Simulation summary

Task: estimate the r²SCAN with HSE06 band edges result for an oxygen vacancy defect (Vac_O) in TiO2-B (on the 4i (0.13, 0, 0.5) site) (remark: further charges may be stable).
Answer: ZPL energy for hole capture by the +1 charge state 3.97 eV, E_rel (h⁺ capture at q = +1) 0.91 eV, mean phonon energy ħω for hole capture at q = +1 89 meV, lower bound on the electron–phonon coupling strength (Huang–Rhys S) for hole capture at defect charge +1 10.2, classical energy barrier for hole capture by multiphonon emission at charge +1 2.59 eV and PL peak position for radiative hole capture by the +1 charge state 3.07 eV